monoclinic Fe2O2(OH)2·H2O (space group P2_1); r²SCAN+U+rVV10; unit cell volume (22 atoms) 173.6 Å³
Li2LaY2Ga (space group P4/mmm); r2SCAN; cell volume 155.2 Å³; number of formula units Z 1